Computed values

[r²SCAN] In2GaPSb2 [I-4m2]: cell volume V = 357.4 Å³, number of formula units Z = 2
[HSE] spinel-type potassium tetracyanozincate: conventional cell volume = 2018 Å³, number of formula units Z = 8
[r²SCAN] CoNi2Pt2 [R-3m]: volume of the conventional unit cell (hexagonal axes) = 192.6 Å³, number of formula units Z = 3
[r²SCAN] CaScPO [Pmma]: volume of the unit cell (Z = 2) = 157.5 Å³, volume per atom = 19.69 Å³
[PET-OMAD-S (machine-learned potential)] NiAs-type molybdenum mononitride [P63/mmc]: cell volume V = 39.11 Å³, number of atoms in the cell = 4, volume per atom = 9.777 Å³
[Stillinger-Weber (force field)] Cd5SeTe4 [I-4m2]: cell volume V = 653.2 Å³, number of formula units Z = 2, volume per atom = 32.66 Å³
[GGA-PBEsol] Cd2(CN2)F2 [P2/m]: cell volume = 198.7 Å³, number of formula units Z = 2
[GGA-PBEsol] SnSi3 [Pmn21]: unit-cell volume = 185.6 Å³, number of formula units Z = 2, volume per atom = 23.20 Å³
[r2SCAN+D4] CaCdSi2N4 [I-4]: unit cell volume (16 atoms) = 189.4 Å³
[r²SCAN] Ca26MgF54 [Fm-3m]: unit cell volume = 4293 Å³, number of formula units Z = 4
[r²SCAN] Sc2NiS [R-3m]: volume of the conventional unit cell (hexagonal axes) = 212.0 Å³, number of formula units Z = 3
[r2SCAN+D4] LiCdBi [Pnma]: unit-cell volume (12 atoms) = 319.2 Å³, volume per atom = 26.60 Å³
[DFT-LDA] NbSeTe [R3m]: unit cell volume (hexagonal axes) = 206.0 Å³, number of formula units Z = 3
[optB86b-vdW] (NH4)3Pb3BiTe4F4 [P3m1]: conventional cell volume (27 atoms) = 463.9 Å³, volume per atom = 17.18 Å³
[MACE-MPA-0 (machine-learned potential)] Ag2In2TeSe3 [Fmm2]: unit-cell volume = 977.3 Å³, number of formula units Z = 4, volume per atom = 30.54 Å³
[GGA-PBE] KLaTi2O6 [I-42m]: conventional cell volume (Z = 2) = 243.3 Å³
[HSE06+D3(BJ)] Ca4O4BrCl3 [Cm]: volume of the unit cell = 464.3 Å³, number of formula units Z = 2, volume per atom = 19.35 Å³
[r²SCAN] Cs2NaPbF6 [Fm-3m]: unit cell volume (Z = 4) = 755.6 Å³
[r²SCAN] SrTiTeO5 [P21/m]: cell volume V (16 atoms) = 217.4 Å³
[DFT-LDA] Mg2CdSn5O8 [Pm]: cell volume (Z = 1) = 264.6 Å³
[SevenNet-0 (machine-learned potential)] NbPtCu3Ni [R3m]: unit cell volume (hexagonal axes, 18 atoms) = 233.6 Å³
[HISS] LaGeS [P4/nmm]: cell volume V (Z = 2) = 144.6 Å³, volume per atom = 24.10 Å³
[r²SCAN] Th8Al4H11 [P-42m]: volume of the unit cell = 1127 Å³, number of formula units Z = 3, volume per atom = 16.34 Å³
[r²SCAN] L12 LaPb3: conventional cell volume (Z = 1) = 120.7 Å³
[MACE-MPA-0 (machine-learned potential)] CoRu3Si8 [Cmmm] (remark: doubtful: it relaxed to a cell whose proportions differ from the given one's by over 8%): unit cell volume = 332.0 Å³, number of atoms in the cell = 24, volume per atom = 13.83 Å³
[r2SCAN+rVV10] Bi3S5 [C2/m]: unit cell volume = 1561 Å³, number of formula units Z = 8
[GGA-PBEsol] MgBeZn2Te4 [Pm]: unit cell volume = 221.2 Å³, number of atoms in the cell = 8
[GGA-PBE] K4As2O7 [C2/m]: volume of the conventional unit cell (26 atoms) = 495.8 Å³
[MACE-MPA-0 (machine-learned potential)] ordered Zr0.5Ti0.5O2 [F-43m]: conventional cell volume = 674.3 Å³, number of atoms in the cell = 24, volume per atom = 28.10 Å³
[SevenNet-l3i5 (machine-learned potential)] double perovskite Ba2ScNbO6: unit cell volume = 579.2 Å³, number of formula units Z = 4, volume per atom = 14.48 Å³
[r²SCAN] Li4Mg2SiSe2 [P-3m1]: volume of the unit cell (9 atoms) = 174.4 Å³
[r2SCAN+rVV10] Cu2HgGeTe2Se2 [C2]: unit cell volume = 406.9 Å³, number of atoms in the cell = 16